Calculated properties

* wurtzite boron phosphide [P6₃mc], under biaxial strain of -1.2% in the (112̄0) plane: PBEsol on HSE06 bands + spin-orbit coupling average hole drift mobility in the plane of strain at 300 K 3912 cm²/Vs; vs experimental value: unstrained BP (zincblende, F-43m): hole mobility 500 cm²/(V s) (300 K, heavy holes)